- monoclinic yttrium indium aluminum nitride (Y6InAlN8) in C2/m: PET-OMAD-S (machine-learned potential) cell volume V 425.3 Å³, number of formula units Z 2
- BeSc2P2Se in P-6m2: GGA-PBEsol cell volume V 130.1 Å³, number of atoms in the cell 6
- SnSiO4 in P2/c: GGA-PBEsol unit-cell volume (12 atoms) 116.2 Å³
- orthorhombic InGaSeS2 in Cmc21: HSE06+D3 unit cell volume 449.6 Å³, number of formula units Z 4
- orthorhombic Ti2Ta2Pt4Al5Cu3 in Fmm2: r²SCAN unit cell volume 944.9 Å³, number of atoms in the cell 64, volume per atom 14.76 Å³
- trigonal MgCdNF in P3m1: GGA-PBEsol cell volume V (4 atoms) 61.17 Å³, volume per atom 15.29 Å³
- WCu in P4/mmm: PET-OMAD-S (machine-learned potential) cell volume (Z = 1) 27.23 Å³
- Ra3Sr3SO5 in Cm: PET-MAD-S 1.6+D3(BJ) (machine-learned potential) volume of the unit cell 542.5 Å³, number of atoms in the cell 24
- clathrate-I Ba4Au3Ge20: vdW-DF3-opt2 conventional cell volume (Z = 2) 1288 Å³
- YbPtSb in F-43m: r²SCAN unit-cell volume (Z = 4) 283.8 Å³, volume per atom 23.65 Å³
- orthorhombic SrAu10Ga2 intermetallic in Fmmm: r²SCAN unit cell volume 993.7 Å³, number of atoms in the cell 52
- orthorhombic CaMg5Ag2 intermetallic in Immm: r2SCAN+D3(BJ)-ATM cell volume V 360.1 Å³, number of atoms in the cell 16, volume per atom 22.51 Å³
- tetragonal calcium copper phosphide (Ca2Cu6P5) in I4/mmm: r²SCAN unit cell volume 389.5 Å³, number of formula units Z 2, volume per atom 14.98 Å³
- monoclinic TaNbO2N2 in C2/m: r²SCAN cell volume V (24 atoms) 324.2 Å³, volume per atom 13.51 Å³
- tetragonal MnCoPd2Cu8 intermetallic in I4mm: MACE-MPA-0 (machine-learned potential) volume of the conventional unit cell 305.8 Å³, number of formula units Z 2, volume per atom 12.74 Å³
- orthorhombic IrSe2 (iridium diselenide) in Pnma: r²SCAN cell volume V (24 atoms) 475.4 Å³
- hexagonal Ti6Al3C2N in P6322: rMS-RPBEl volume of the conventional unit cell (24 atoms) 330.4 Å³
- NpCo2Si2 in I4/mmm: GGA-PBEsol (remark: not the ground state) unit-cell volume (Z = 2) 140.8 Å³
- monoclinic Co2PtCu intermetallic in Cm: EAM (force field) conventional cell volume (Z = 2) 95.00 Å³
- Cd3S2Te in I-4m2: PET-OMAD-S (machine-learned potential) unit-cell volume 331.7 Å³, number of atoms in the cell 12
- monoclinic calcium gallium carbide (CaGa2C2) in P2/m: r2SCAN+rVV10 unit cell volume (Z = 1) 72.72 Å³, volume per atom 14.54 Å³
- pseudobrookite-type aluminum titanate: PET-OMat-S (machine-learned potential) cell volume V (32 atoms) 334.9 Å³
- tetragonal YbCoIn5 intermetallic in P4/mmm: r²SCAN conventional cell volume (7 atoms) 153.4 Å³, volume per atom 21.91 Å³
- cubic lead indium oxide (PbIn8O8) in Fm-3m: r²SCAN unit cell volume 1225 Å³, number of atoms in the cell 68